## rock-salt LaSe in Fm-3m, +1.5% biaxial strain in the (001) plane, other dimensions held
DFT (PBEsol) results
resistivity–mean free path product in the basal plane: 12.35 10⁻¹⁶ Ω m²
ρλ figure of merit for c-axis transport: 11.55 10⁻¹⁶ Ω m²
E$_{strained}$ − E$_{unstrained}$: 7.733 meV atom⁻¹
average in-plane stress (σ$_{xx}$ + σ$_{yy}$)/2 (tensile > 0): 2.882 GPa

## Pd$_2$ZrTl in Fm$\bar{3}$m, no. 225
r2SCAN meta-GGA results
ΔE$_f$: -0.52 eV per atom

## BaZr$_2$SnO$_6$ in R3m, no. 160
HSE06 hybrid DFT results
theoretical direct band gap: 4.22 eV

## CuGeP$_2$ in I$\bar{4}$2d, no. 122
PET-OMAD-S (machine-learned potential) results
elastic stiffness constant C$_{44}$: 28.39 GPa
Poisson's ratio (Hill): 0.397

## B2 TaMo, constrained to the WMo lattice
revPBE results
density of states within about 0.2 eV of the Fermi energy: 0.559 states/eV per atom
mean magnitude of the group velocity on the Fermi surface: 8.369 10⁵ m/s
intraband plasma frequency ω$_p$ (isotropic average): 8.336 eV
orientationally averaged ρλ figure of merit: 6.531 10⁻¹⁶ Ω m²

## Ca$_2$TiO$_4$ in Pmc2$_1$, no. 26
r2SCAN meta-GGA results
electron effective mass: 0.86 m_e

## monoclinic MnWO4 in #13
a learned potential, quasi-harmonic to first order, on a structure that the potential relaxed and DFT didn't results
average linear thermal expansion coefficient at 300 K (machine-learning potential): 7.0 ×10⁻⁶ K⁻¹
linear thermal expansivity α averaged over 300–1000 K with a machine-learned force field: 8.1 ×10⁻⁶ K⁻¹
Grüneisen γ (300 K, ML potential): 1.09
constant-volume temperature derivative of pressure at 300 K from a machine-learned force field: 2.92 MPa/K
experiment: linear thermal expansion coefficient 7.7 10⁻⁶/K

## antifluorite Rb$_2$S
DFT-LDA results
lowest optical phonon frequency at Γ (imaginary shown as negative): 86.09 cm⁻¹
mean high-frequency relative permittivity: 3.382
zero-frequency electronic refractive index (directional average): 1.839
n$_e$ − n$_o$: 0.000

## KLi$_2$Sb in Fm$\bar{3}$m, no. 225
r2SCAN meta-GGA results
total magnetic moment per atom: 0.00 Bohr magnetons per atom

## Fe$_3$Pd in P4/mmm, no. 123
r2SCAN meta-GGA results
crystallographic density D$_x$: 8.81 g cm⁻³
energy of cohesion: 4.53 eV per atom
N(E$_F$): 0.56 per eV per atom

## FeTiO3 in P-1
r2SCAN+U results
ΔE$_f$: -2.59 eV per atom
experiment: FeTiO3 (ilmenite, R-3): formation enthalpy -2.502 eV/atom

## Ti$_3$N in Imma, no. 74
r2SCAN meta-GGA results
crystallographic density D$_x$: 4.72 g cm⁻³
energy of cohesion: 5.73 eV per atom
N(E$_F$): 0.73 per eV per atom

## IrCu$_3$H$_6$ in P$\bar{3}$1c, no. 163
r2SCAN meta-GGA results
ΔE$_f$: 0.12 eV per atom

## AuAlO$_2$ in I$\bar{4}$m2, no. 119
vdW-DF-cx results
average volume per atom: 13.7 Å³/atom

## half-Heusler LiZnAs
r2SCAN meta-GGA results
crystallographic density D$_x$: 4.75 g cm⁻³
decomposition energy (negative if stable): -123 meV atom⁻¹
energy of cohesion: 2.60 eV per atom
experiment: density 4.58 g/cm³ (zincblende)

## ThFe5 in P6/mmm
r2SCAN meta-GGA results
crystallographic density D$_x$: 9.27 g cm⁻³
decomposition energy (negative if stable): 17 meV atom⁻¹
energy of cohesion: 4.86 eV per atom
N(E$_F$): 0.70 per eV per atom